1. Ti₃FeS₆ (#163): hybrid DFT (HSE06) electron effective mass m* 1.10 m₀
2. cesium europium tribromide (CsEuBr₃) (#62): r²SCAN+U mean local plus induced spin moment per Eu atom 6.95 Bohr magnetons